DFT results

SevenNet-l3i5 (machine-learned potential) predicts that EuAuAg (No. 12) has a lowest zone-centre optic mode frequency (negative when imaginary) of 42.09 1/cm. PBEsol gives In3AlSb4 (R3m) a lowest zone-centre optic mode frequency (negative when imaginary) of 28.13 1/cm, a κl,avg (300 K) of 9.235 W m-1 K-1, a lattice thermal conductivity perpendicular to the c axis at 300 K of 10.28 W m-1 K-1 and a directionally averaged lattice thermal conductivity at 300 K without isotope scattering of 9.293 W m-1 K-1. PBEsol gives ordered AuInTe0.5Se1.5 (No. 5) a lowest zone-centre optic mode frequency (negative when imaginary) of 22.24 1/cm. GFN1-xTB (tight binding) gives PbSe2 (No. 140) (uniaxial strain ∥ [100]: +1.5%) a lowest zone-centre optic mode frequency (negative when imaginary) of 40.10 1/cm.